Calculated properties

AMSET without the carriers' screening of phonons (r2SCAN's bands fitted to HSE06's, with spin-orbit coupling) run on PbMoO4 (I41/amd), temperature: 900, bands: hse06, carriers: electrons, doping: 19 finished: Seebeck coefficient with 10¹⁹ electrons per cm³ at 900 K by AMSET = -513 μV/K, peak power factor with electrons at 900 K by AMSET = 2.7 μW/(cm K²), peak power factor with electrons at 900 K by AMSET along the best axis = 6.1 μW/(cm K²), ratio of the best axis's peak power factor with electrons at 900 K by AMSET to the worst axis's at that doping = 5.5, peak figure of merit with electrons at 900 K for an assumed lattice = 0.22
AMSET without the carriers' screening of phonons (r2SCAN's bands fitted to HSE06's, with spin-orbit coupling) run on AgZn2AlTe4 (I-42m) finished: Seebeck coefficient with 10¹⁹ electrons per cm³ at 900 K by AMSET = -253 μV/K, rate at which polar phonons scatter electrons in the pure crystal at 900 K = 77.3 per ps, share of polar phonons in the pure crystal's scattering of electrons at 900 K = 89 %, conductivity with 10¹⁹ electrons per cm³ at 900 K by AMSET = 118 S/cm